Computed values

Calculations on CuPtO$_{2}$ [R$\bar{3}$m] with PET-MAD-S 1.6 (machine-learned potential) yield a conventional cell volume (hexagonal axes, 12 atoms) of 132.2 Å³.
Calculations on Zr$_{2}$HfN$_{3}$ [I4/mmm] with PET-OMAD-S (machine-learned potential) yield a conventional cell volume of 139.6 Å³ and a number of atoms in the cell of 12.
Calculations on Al$_{3}$RuTa$_{2}$ [R$\bar{3}$m] with r²SCAN yield a unit cell volume (hexagonal axes, 18 atoms) of 275.2 Å³.
With HSE, we obtain for In$_{5}$AgY [P4/mmm] a cell volume V of 173.2 Å³ and a number of atoms in the cell of 7.
Calculations on AlBaSiH [P3m1] with PET-OMAD-S (machine-learned potential) yield a conventional cell volume (4 atoms) of 81.43 Å³.
Calculations on AlGaSc$_{2}$N$_{4}$ [C2/m] with MS0 yield a unit cell volume of 162.9 Å³ and a number of formula units Z of 2.
Calculations on Sn$_{2}$Ti$_{5}$S$_{12}$ [C2/m] with r2SCAN+rVV10 yield a volume of the unit cell of 798.8 Å³, a number of atoms in the cell of 38 and a volume per atom of 21.02 Å³.
With r²SCAN, we obtain for Pb$_{3}$CaO$_{2}$Po$_{2}$ [Imma] a unit-cell volume (Z = 4) of 873.7 Å³ and a volume per atom of 27.30 Å³.